{"compound": "Y2InGaAl2N6", "space_group": "P1", "method": "SevenNet-0 (machine-learned potential)", "unit cell volume [Å³]": 166.4, "number of atoms in the cell": 12}
{"compound": "M'-YTaO4", "space_group": "P2/c", "method": "PBEsol", "unit cell volume [Å³]": 145.3, "number of atoms in the cell": 12}
{"compound": "RbKPtP2", "space_group": "Cmcm", "method": "r2SCAN+rVV10", "unit cell volume [Å³]": 529.8, "number of formula units Z": 4}
{"compound": "Ga2AlInAs2P2", "space_group": "Pm", "method": "PBEsol", "unit cell volume [Å³]": 181.3, "number of atoms in the cell": 8}
{"compound": "AlPtRuTi", "space_group": "P4mm", "method": "PET-OMat-S (machine-learned potential)", "unit cell volume [Å³]": 58.83, "number of formula units Z": 1, "volume per atom [Å³]": 14.71}
{"compound": "CuCo", "space_group": "P-3m1", "method": "MACE-MPA-0 (machine-learned potential)", "unit cell volume (4 atoms) [Å³]": 45.65}
{"compound": "Hf4O5", "space_group": "I4/m", "method": "PET-OMat-S (machine-learned potential)", "unit cell volume [Å³]": 214.4, "number of formula units Z": 2}
{"compound": "Al2EuGe2", "space_group": "P-3m1", "method": "PET-OMat-S (machine-learned potential)", "unit cell volume [Å³]": 112.0, "number of atoms in the cell": 5, "volume per atom [Å³]": 22.39}
{"compound": "Pb3CdNb2O9", "space_group": "Cm", "method": "r²SCAN", "unit cell volume (Z = 2) [Å³]": 440.4}
{"compound": "Sr6S5", "space_group": "C2/m", "method": "PET-MAD-S 1.6+D3(BJ) (machine-learned potential)", "unit cell volume (Z = 2) [Å³]": 649.9, "volume per atom [Å³]": 29.54}
{"compound": "ZrHfSO", "space_group": "P3m1", "method": "SCAN", "unit cell volume (Z = 1) [Å³]": 58.09}
{"compound": "ZnAlBiTe", "space_group": "R3m", "method": "OFR2", "unit cell volume (hexagonal axes, Z = 3) [Å³]": 357.4}
{"compound": "TiOBr", "space_group": "Pmmn", "method": "r2SCAN+D4", "unit cell volume [Å³]": 113.2, "number of formula units Z": 2}
{"compound": "Ga2Ag2SSe3", "space_group": "C2", "method": "r²SCAN", "unit cell volume [Å³]": 382.4, "number of formula units Z": 2}
{"compound": "Fe2MoNbTi2", "space_group": "C2/m", "method": "r²SCAN", "unit cell volume [Å³]": 177.7, "number of formula units Z": 2, "volume per atom [Å³]": 14.80}
{"compound": "Zr3S2Se3Te", "space_group": "P3m1", "method": "rVV10", "unit cell volume (Z = 1) [Å³]": 232.7}